{"compound": "YIrF6", "space_group": "#148", "system": "F monovacancy (V_F)", "method": "DD-RSH-CAM", "trap level Et − Ev (+/0) [eV]": 3.20, "trap depth Ec − Et (+/0) [eV]": 5.11, "trap level Et − Ev (0/−) [eV]": 5.22, "trap depth Ec − Et (0/−) [eV]": 3.08}
{"compound": "a-HfSiO4", "system": "Lu on the Hf site (Lu_Hf), mean over sites", "method": "HSE", "remark": "this method failed its lab check; a learned potential made the glass; the carrier often lies away from the defect", "trap level Et − Ev (0/−) [eV]": 1.15, "trap depth Ec − Et (0/−) [eV]": 4.79}
{"compound": "Y(CN2)F", "space_group": "P21/m", "system": "interstitial H", "method": "r2SCAN with HSE06 band edges", "trap level Et − Ev (+/−) [eV]": 2.75, "trap depth Ec − Et (+/−) [eV]": 1.81}
{"compound": "CuHg2BS4", "space_group": "#82", "system": "Hg monovacancy (V_Hg), site 2c at 0 0.5 0.25", "method": "r2SCAN with HSE06 band edges", "trap level Et − Ev (2+/2−) [eV]": 0.23, "trap depth Ec − Et (2+/2−) [eV]": 1.02}
{"compound": "alpha-Mg2V2O7", "system": "interstitial H (H_i)", "method": "r2SCAN with HSE06 band edges", "trap level Et − Ev (+/0) [eV]": 2.85, "trap depth Ec − Et (+/0) [eV]": 1.93}
{"compound": "Ba2Y2O5", "space_group": "#12", "system": "Ba monovacancy (V_Ba)", "method": "r2SCAN with HSE06 band edges", "remark": "further charges may be stable", "trap level Et − Ev (2+/0) [eV]": 0.50, "trap depth Ec − Et (2+/0) [eV]": 3.85, "trap level Et − Ev (−/2−) [eV]": 1.13, "trap depth Ec − Et (−/2−) [eV]": 3.22}
{"compound": "Y4GeO8", "space_group": "#62", "system": "O monovacancy (V_O), site 4c at 0.12 0.25 0.78", "method": "r2SCAN with HSE06 band edges", "remark": "further charges may be stable", "trap level Et − Ev (2+/+) [eV]": 3.18, "trap depth Ec − Et (2+/+) [eV]": 1.82, "trap level Et − Ev (+/0) [eV]": 4.02, "trap depth Ec − Et (+/0) [eV]": 0.98}
{"compound": "AlN", "system": "Ga-Si pair (Ga_Al–Si_Al)", "method": "PBE0", "trap level Et − Ev (+/−) [eV]": 5.80}